Calculated properties

rev-vdW-DF2 gives Te1 Ti1 in I41md a minimum optical phonon frequency ω_min at the Γ point (imaginary modes negative) of 110.6 cm-1.